First-principles data

r2SCAN+U shifted to the HSE06 gap run on orthorhombic CoSr₂O₄ in No. 64 finished: refractive index at long wavelengths = 2.59, electronic permittivity = 6.70, refractive index at 589 nm = 4.14, birefringence at long wavelengths = 0.246, birefringence at 589 nm = 1.925, onset of direct absorption at 1 per μm = 1.96 eV
r2SCAN shifted to the HSE06 gap + SOC run on orthorhombic PbIBr in No. 62 finished: refractive index at long wavelengths = 2.63, electronic permittivity = 6.94, refractive index at 589 nm = 2.95, birefringence at long wavelengths = 0.170, birefringence at 589 nm = 0.273, onset of direct absorption at 1 per μm = 2.65 eV
r2SCAN shifted to the HSE06 gap run on tetragonal Sn₂Sr₃ in No. 96 finished: refractive index at long wavelengths = 4.29, electronic permittivity = 18.4, refractive index at 589 nm = 3.22, birefringence at long wavelengths = 0.041, birefringence at 589 nm = 0.496, onset of direct absorption at 1 per μm = 0.84 eV
r2SCAN shifted to the HSE06 gap run on KPaOS2 in P4/mmm finished: refractive index at long wavelengths = 2.33, electronic permittivity = 5.43, refractive index at 589 nm = 2.58, birefringence at long wavelengths = 0.395, birefringence at 589 nm = 0.634, onset of direct absorption at 1 per μm = 2.45 eV